DFT results

| compound | symmetry | method | result |
|---|---|---|---|
| MoPdPt | Pnma | r2SCAN meta-GGA | unit cell volume (Z = 4) 179.5 Å³; volume per atom 14.96 Å³ |
| Mo3N2Ti | Imm2, No. 44 | PET-MAD-S 1.6 (machine-learned potential) | cell volume (12 atoms) 142.7 Å³ |
| BaGeN | R-3m, No. 166 | HSE12s | unit cell volume (hexagonal axes) 459.3 Å³; number of formula units Z 6 |
| TiNbCoSi2 | C2/m | r2SCAN meta-GGA | conventional cell volume (20 atoms) 276.8 Å³ |
| Pt5V | P4/mmm, No. 123 | r2SCAN meta-GGA | unit cell volume (Z = 1) 89.43 Å³; volume per atom 14.90 Å³ |
| F5NaSn2 | P4_2/nbc, No. 133 | r2SCAN meta-GGA | cell volume (64 atoms) 1101 Å³ |
| CGeSnY4 | Cmcm, No. 63 | r2SCAN meta-GGA | conventional cell volume (28 atoms) 699.7 Å³ |
| Bi2GeTe4 | R3m, No. 160 | DFT-LDA | volume of the unit cell (hexagonal axes) 651.0 Å³; number of formula units Z 3; volume per atom 31.00 Å³ |
| Ca3Li3P2Zn2 | R3m, No. 160 | DFT (PBE) | unit cell volume (hexagonal axes, 30 atoms) 612.6 Å³; volume per atom 20.42 Å³ |
| Ag2Cu2O2(SeO3) | P-1 | r²SCAN+rVV10 | unit-cell volume 252.4 Å³; number of atoms in the cell 20 |
| beta-quartz GeO2 | P6_222, No. 180 | DFT (PBEsol) | unit cell volume (Z = 3) 148.0 Å³; volume per atom 16.44 Å³ |
| As3In4Sb | P-43m, No. 215 | DFT-LDA | unit cell volume 230.9 Å³; number of formula units Z 1 |
| Tl2PbO4 | Fd-3m | HSE06 hybrid DFT | unit cell volume 922.9 Å³; number of atoms in the cell 56 |
| Be2BiSb3Sn2 | C2, No. 5 | MACE-MPA-0 (machine-learned potential) | cell volume V (Z = 2) 463.9 Å³ |
| demicheleite-(Cl) (BiSCl) | Pnma | optB88-vdW | cell volume V 314.6 Å³; number of formula units Z 4 |
| Cl3Zr | P6_3/mcm, No. 193 | PET-OMATPES (a learned potential that was trained on r²SCAN), at its own relaxed structure and not DFT's | unit cell volume 226.7 Å³; number of formula units Z 2 |
| LaO4Y | P1, No. 1 | DFT (PBEsol) | volume of the unit cell 166.3 Å³; number of atoms in the cell 12 |
| Hf2InNb2 | P4/nmm, No. 129 | DFT (PBEsol) | conventional cell volume 197.7 Å³; number of formula units Z 2; volume per atom 19.77 Å³ |
| ScCuB4 | Pbam | r2SCAN meta-GGA | cell volume 218.6 Å³; number of atoms in the cell 24; volume per atom 9.110 Å³ |
| GaZr2 | I4/mcm, No. 140 | SCAN | cell volume 242.6 Å³; number of atoms in the cell 12 |
| Zn2GaNO2 | Cmc21 | r2SCAN meta-GGA | conventional cell volume 280.8 Å³; number of formula units Z 4 |
| Hg4MgS4Se | R3m, No. 160 | r2SCAN meta-GGA | volume of the unit cell (hexagonal axes, 30 atoms) 781.5 Å³; volume per atom 26.05 Å³ |
| Ag2Pd2SnSb | P4mm | OFR2 | unit cell volume 110.8 Å³; number of atoms in the cell 6; volume per atom 18.46 Å³ |
| PtSc4Zn | C2/m, No. 12 | DFT-LDA | volume of the unit cell 230.3 Å³; number of atoms in the cell 12 |
| CN3NbV3 | P3m1, No. 156 | PET-OMat-S (machine-learned potential) | cell volume V (Z = 1) 75.34 Å³; volume per atom 9.418 Å³ |
| CoCu2Zr | I4/mmm, No. 139 | PET-OMat-S (machine-learned potential) | unit cell volume 110.1 Å³; number of formula units Z 2 |
| CdCuSb2 | Amm2, No. 38 | PET-OMat-S (machine-learned potential) | volume of the unit cell 208.4 Å³; number of formula units Z 2 |
| Co2InY2 | P4/mbm, No. 127 | r2SCAN meta-GGA | unit cell volume 206.0 Å³; number of atoms in the cell 10 |
| Ir2RhAl4 | R-3m | PET-OMat-S (machine-learned potential) | volume of the conventional unit cell (hexagonal axes, 21 atoms) 316.6 Å³; volume per atom 15.08 Å³ |
| Cr9Cu3O16 | C2, No. 5 | PBE+U | unit cell volume 608.7 Å³; number of atoms in the cell 56; volume per atom 10.87 Å³ |
| CaCoSn | P4/nmm, No. 129 | DFT (PBEsol) | conventional cell volume 129.3 Å³; number of atoms in the cell 6 |
| rutile O2Sn | - | HSE06 hybrid DFT | unit-cell volume (Z = 2) 72.33 Å³; volume per atom 12.05 Å³ |